Simulation summary

r2SCAN meta-GGA run on Hf4Fe3Ni [Pmmm] finished: magnetic moment = 1.87 μB/formula unit
r2SCAN meta-GGA run on Ac2MgSiO6 [P6_3mc] finished: magnetic moment = 0.00 μB/formula unit
vdW-DF-cx run on CsCuF3 [P4/mbm] finished: magnetic moment = 0.00 μB/formula unit
PBE+U run on Fe6InO8 [Fm-3m] (remark: another spin order may be lower) finished: magnetic moment = 22.99 μB/formula unit
HSE06 hybrid DFT run on InMnVH6 [P312] (remark: doubtful; another spin order may be lower) finished: magnetic moment = 1.00 μB/formula unit
HSEsol run on SrNb2O4 [Pbcm] finished: magnetic moment = 0.00 μB/formula unit
r2SCAN meta-GGA run on TiV2O6 [P4_2/mnm] (remark: the magnetic order is undecided) finished: magnetic moment = 2.00 μB/formula unit
r²SCAN+rVV10 run on CrHf3S8 [R-3m] finished: magnetic moment = 0.00 μB/formula unit